Simulation summary

r²SCAN with spin–orbit coupling run on In2TeO6 in P321 finished: valence-band spin splitting Δv = 7 meV, CB spin splitting = 0.00 meV
r²SCAN+rVV10 shifted to the HSE06 gap run on UYSr2S6 in P21/c finished: calculated absorption threshold measured from the band-gap energy = 0.58 eV, optical absorption edge at 10 μm⁻¹ (direct transitions only) = 3.40 eV, direct contribution to the absorption coefficient at 589 nm = 0.00 per μm, maximum theoretical PV efficiency for a 0.5-micrometer-thick absorber (direct absorption only) = 2.9 %
r2SCAN run on Cu3RhCa2 in Cm finished: magnetization M = 0.00 μ_B/atom
r²SCAN+rVV10 run on AcOHBr2 in P21/m finished: distance to the convex hull = 35 meV/atom, cohesive energy = 4.69 eV atom⁻¹, calculated density = 6.04 g/cm3, ΔEf with SOC = -2.285 eV atom⁻¹
r²SCAN with spin–orbit coupling run on Rb2CeTe3O12 in R-3m finished: valence-band spin splitting Δv = 0.00 meV, α (VB spin splitting) = 0.00 eV Å, CB spin splitting = 0.00 meV, conduction band spin splitting parameter αc = 0.00 eV Å
MACE-MPA-0 (machine-learned potential) run on TaLaN2O in Pmc21 finished: lowest ω_opt(Γ) (< 0 if imaginary) = 71.50 cm⁻¹
r²SCAN+rVV10 run on Pd(111) on Al2O3(01−12) (corundum structure) (remark: this method failed a lab check: a work of adhesion's change between two substrates) finished: work of interfacial separation per unit area = 1.38 J m-2, interfacial work of adhesion (bounded above by 2γ of the metal) = 1.38 J m-2, Young contact angle θY = 106 °; vs measured: Pd on Al2O3 (α): work of adhesion 1 J/m² ((0001) face, liquid metal, in He, sessile drop contact angle)
r2SCAN run on MgAl in P4/mmm, (110) surface finished: work function Φ = 3.89 eV
HSE06 run on LiNH7B in Pnma finished: calculated minimum direct band gap = 7.38 eV, bandgap calculated with spin–orbit coupling (SOC) = 7.38 eV
r²SCAN with HSE06 band edges run on HfAs2O7 in P21/c, Al on Hf's site (remark: further charges may be stable) finished: N_unpaired (q = 0) = 1, N_unpaired (q = -1) = 0.00
r2SCAN run on Rh3TlCs2F12 in R-3m finished: 5p orbital population per Cs atom (occupied states) = 5.9, centre of gravity of the occupied Cs 5p states with respect to the top of the valence band = -6.73 eV, 6s orbital population per Tl atom (occupied states) = 1.9, centre of gravity of the occupied Tl 6s states with respect to the top of the valence band = -2.61 eV, 6p orbital population per Tl atom (occupied states) = 0.4, centre of gravity of the occupied Tl 6p states with respect to the top of the valence band = -4.03 eV
r2SCAN run on ordered Zr0.5Ti0.5Si2 in P-1, [100]–[010] shear strain: +1.5% finished: avg. NN distance rNN = 2.506 Å, minimum first-shell distance around Si = 2.379 Å, maximum first-shell bond length around silicon = 2.928 Å